First-principles data

[r²SCAN+rVV10] triclinic C5H11F4N2P (No. 2): distance to the next valence band = 0.04 eV
[r²SCAN+rVV10] Mg3BiSb (P3m1): distance to the next valence band = 0.22 eV
[r²SCAN+rVV10] orthorhombic K2PbBr4 (No. 65): distance to the next valence band = 0.81 eV
[r²SCAN+rVV10] CaTbInBr6 (P-31c): distance to the next valence band = 0.42 eV
[DFT (r2SCAN)] sodalite-type Li4Al3Si3O12Cl: distance to the next valence band = 0.00 eV
[DFT (r2SCAN)] rhombohedral NaRaY(BO3)2 (No. 148): distance to the next valence band = 0.17 eV
[DFT (r2SCAN)] cubic ThS2 (No. 225): distance to the next valence band = 0.29 eV
[r²SCAN+rVV10] rhombohedral LaCuPCl (No. 166): distance to the next valence band = 0.00 eV
[r²SCAN+rVV10] orthorhombic Cs5Nb2S4Cl9 (No. 71): distance to the next valence band = 0.99 eV
[r²SCAN+rVV10] In4GeSb2Te (I-42m): distance to the next valence band = 0.00 eV
[r²SCAN+rVV10] tetragonal AlSb (No. 136): distance to the next valence band = 0.00 eV
[DFT (r2SCAN)] CsV3O8 (P21/m): distance to the next valence band = 0.00 eV
[r²SCAN+U+rVV10] trigonal WO3N2H4 (No. 154): distance to the next valence band = 0.07 eV
[DFT (r2SCAN)] monoclinic Mg2ZrO4 (No. 12): distance to the next valence band = 0.23 eV
[r²SCAN+rVV10] monoclinic C15H15IN2O4 (No. 9): distance to the next valence band = 0.00 eV
[r²SCAN+rVV10] monoclinic C16H14F3N5O (No. 4): distance to the next valence band = 0.00 eV